First-principles data

DFT-HSE06 predicts that rhombohedral BaV2F12 [#166] has a total magnetic moment per formula unit of 0.00 μB.

DFT-r2SCAN predicts that orthorhombic MnFe2B4 [#71] has a total magnetic moment per formula unit of 0.00 μB.

DFT-r2SCAN predicts that tetragonal BaHgF4 [#140] has a total magnetic moment per formula unit of 0.00 μB.

DFT-r2SCAN gives tetragonal Ti4Nb4Sn3 [#139] a total magnetic moment per formula unit of 0.00 μB.

SCAN predicts that Ta2VRu3Si3 [Amm2] (remark: another spin order may be lower) has a total magnetic moment per formula unit of 1.71 μB.

DFT-r2SCAN predicts that Ti8MnPd3 [P4/mmm] has a total magnetic moment per formula unit of 0.00 μB.

DFT-r2SCAN predicts that Zr4ZnO2 [Cmcm] has a total magnetic moment per formula unit of 0.00 μB.

DFT-r2SCAN predicts that cubic AgCd7 [#225] has a total magnetic moment per formula unit of 0.00 μB.